Calculated properties

r²SCAN+rVV10 gives orthorhombic zinc germanium nitride a Fröhlich coupling constant for electrons of 0.47, a binding energy of the large electron polaron of 40.0 meV, a m_p* (large electron polaron) of 0.220 m0, a hole Fröhlich coupling constant α of 1.28, a large hole polaron binding energy of 111.4 meV and a Fröhlich polaron mass for holes of 1.837 m0.

DFT (r2SCAN) gives defect chalcopyrite CdGa2S4 [I-4] a Fröhlich coupling constant for electrons of 0.70, a binding energy of the large electron polaron of 25.3 meV, a m_p* (large electron polaron) of 0.267 m0, a hole Fröhlich coupling constant α of 1.81 and a large hole polaron binding energy of 66.2 meV.